We ran PBE+D3(BJ) on a sheet of BiSb3Te6 [Pm] (2 layers) and found that its conduction band minimum below the vacuum level is 4.3 eV.